First-principles data

We ran r²SCAN on triclinic Ti$_3$Lu$_4$O$_{12}$ [P1, triclinic] and found that its shear modulus is 81 GPa and its Young's modulus is 207 GPa. When tetragonal ZnNi$_3$Ca$_2$Si$_4$ [P$\bar{4}$m2, tetragonal] is calculated with r²SCAN, the plasma frequency is 5.18 eV, the rms Fermi velocity is 6.09 ×10⁵ m/s, the resistivity times mean free path is 11.6 ×10⁻¹⁶ Ω m², the lowest plasma frequency is 4.03 eV, the highest plasma frequency is 5.67 eV and the resistivity times mean free path along best axis is 9.76 ×10⁻¹⁶ Ω m². We ran r²SCAN+rVV10 on BaGeS3 [C2/m] and found that its distance to the next valence band is 0.12 eV. When C16H20AuN4NaO4S6 [P-1, #2] is calculated with r²SCAN+rVV10, the electron mass (at 16° from the normal to the ac plane) is 0.72 m_e and the electron mass (at 3° from [10−1]) is 5.7 m_e. We ran r²SCAN on a manganese-on-silver substitution in tetragonal Ga$_2$AgSe$_4$ [P$\bar{4}$2m, tetragonal] (1 in 4) and found that its substitution energy is -1.9 eV. When alpha-PtO2 [P-3m1] is calculated with vdW-DF3-opt1, the volume is 11 Å³ per atom. When monoclinic TiCaKBr$_6$ [C2/c, monoclinic] is calculated with r²SCAN+U+rVV10 shifted to the HSE06 gap, the refractive index at long wavelengths is 1.80, the electronic permittivity is 3.23, the refractive index at 589 nm is 1.85, the birefringence at long wavelengths is 0.032, the birefringence at 589 nm is 0.039 and the onset of direct absorption at 1 per μm is 2.80 eV. We ran r²SCAN+rVV10 on monoclinic SiP$_2$N$_4$S [Pc, monoclinic] and found that its density is 2.88 g/cm³, its energy above competing phases is 42 meV/atom and its cohesive energy is 4.90 eV/atom.